According to r2SCAN, BaYCuSeS2 (space group Cmcm) has a unit cell volume of 588.5 Å³ and a number of formula units Z of 4. According to r2SCAN+rVV10, α-gallium(III) fluoride has a volume of the conventional unit cell (hexagonal axes) of 267.1 Å³, a number of formula units Z of 6 and a volume per atom of 11.13 Å³. At the PET-MAD-S 1.6 (machine-learned potential) level, HfNi3Pt3Ti (space group Fmmm, No. 69) shows a unit cell volume of 888.7 Å³ and a number of atoms in the cell of 64. At the PET-OMAD-S (machine-learned potential) level, Na6SiTe (space group Pmmm, No. 47) shows a conventional cell volume of 297.8 Å³ and a number of formula units Z of 1. At the rMS-RPBEl level, CoFeLaP2 (space group I-4m2, No. 119) shows a volume of the conventional unit cell of 156.7 Å³ and a number of formula units Z of 2. According to r2SCAN+rVV10, AlTe3Y (space group Ama2, No. 40) has a unit cell volume of 722.6 Å³ and a number of atoms in the cell of 20. At the r2SCAN level, GaPS3Se (space group P1, No. 1) shows a unit cell volume of 142.6 Å³ and a number of atoms in the cell of 6. According to r2SCAN+rVV10, Ag2CdSe2SnTe2 (space group C2, No. 5) has a volume of the conventional unit cell (Z = 2) of 485.6 Å³ and a volume per atom of 30.35 Å³.